First-principles data

hybrid DFT (HSE06) predicts that antisite N on the Al sublattice in ordered Ga0.25Al0.75N (Pm, no. 6) (site 1b, x/a = 1.0, y/b = 0.5, z/c = 0.5) has a transition level above valence band (+2/+1) of 1.23 eV, a transition level below conduction band (+2/+1) of 3.70 eV, a transition level above valence band (+1/0) of 2.11 eV, a transition level below conduction band (+1/0) of 2.82 eV, a transition level above valence band (0/-1) of 2.83 eV and a transition level below conduction band (0/-1) of 2.10 eV.
r²SCAN+U+rVV10 gives RbTiBr3 (P-1, no. 2) a mean electron mass of 11.00 electron masses.
DFT (r2SCAN) gives Ca2LaAg2Sn2 (R-3m, no. 166) an absorption of a small sphere in water (400 to 700 nm) of 17 μm²/μm³ and an absorption of a small sphere in water (700 to 1350 nm) of 4.2 μm²/μm³.
r²SCAN+rVV10 gives Al(001) on a HfC(110) substrate a spacing of 2.20 Å.
DFT (r2SCAN) predicts that UB2C (Pmma) has a sizes of spin moments (with spin-orbit coupling, U) of 1.26 μB.
DFT-PBEsol predicts that Mg3Cd3Se5Te (P3m1, no. 156) (-2.4% [0001] uniaxial strain, lateral dimensions fixed) has an energy relative to the unstrained cell of 3.592 meV/atom and a uniaxial stress, positive in tension of -1.703 GPa.
r²SCAN+rVV10 predicts that Cu2Te2Se5 (C2/m, no. 12) has a states at the Fermi level per eV per atom of its element (Cu 3d) of 0.19, a states at the Fermi level per eV per atom of its element (Te 5s) of 0.006, a states at the Fermi level per eV per atom of its element (Te 5p) of 0.13 and a states at the Fermi level per eV per atom of its element (Se 4p) of 0.19.
hybrid DFT (HSE06) gives RbMgTiBr6 (C2/c) a sizes of the largest moments within atomic spheres (Ti) of 0.87 μB.
r²SCAN+rVV10 gives SiTeS (P21/c, no. 14) a hole density of states mass of 4.7 m_e, an effective density of valence states at 300 K of 2.6e+20 per cm³ and a distance to the next valence band of 0.00 eV.
HSE06 with spin–orbit coupling predicts that hole-type charge carriers in Al2(CN2)3 (R-3c, no. 167) has a Seebeck coefficient at 900 K (doping 1e+18 per cm³) of 821 μV/K, a Seebeck coefficient at 900 K (doping 1e+19 per cm³) of 622 μV/K, a Seebeck coefficient at 900 K (doping 1e+20 per cm³) of 424 μV/K and a Seebeck coefficient at 900 K (doping 1e+21 per cm³) of 227 μV/K.
PET-OMat-S (machine-learned potential) predicts that AgSc2AsSe2 (I-4m2) (on the lattice of AgGa2AsSe2) (remark: without LO-TO splitting) has a top optical phonon of 316 cm⁻¹.
r²SCAN with HSE06 band edges predicts that N on the S site in ordered Mg0.5Zn0.5S (P-4m2, no. 115) (in the growth environment that most promotes this defect) has a formation energy with Fermi level at valence band top (charge +2) of 2.19 eV, a formation energy with Fermi level at valence band top (charge 0) of 2.78 eV and a formation energy with Fermi level at valence band top (charge -1) of 3.71 eV.
DFT (r2SCAN) predicts that SrMg3SnN4 (Cm, no. 8) has a refractive indices for light polarised (at θ = 68° from z and φ = 180° from x) of 2.376, a refractive indices for light polarised (along b) of 2.377 and a refractive indices for light polarised (at θ = 22° from z and φ = 0° from x) of 2.396.
r²SCAN+U predicts that Li4CuV5O15Cl (P4) has a mean Bader charge (Li) of 0.92 e, a mean Bader charge (Cu) of 1.24 e, a mean Bader charge (V) of 2.30 e, a mean Bader charge (O) of -1.04 e and a mean Bader charge (Cl) of -0.78 e.
Meep, on r²SCAN gives MnNi3Ga (C2/c, no. 15) a wire-grid extinction ratio at 248 nm of 24.7 dB and a wire-grid transmittance at 248 nm of 45 %.
r²SCAN+rVV10 and r²SCAN gives Bi(HSeO3)(SeO3) (Cc) an elastic constant (C46) of 1.0 GPa.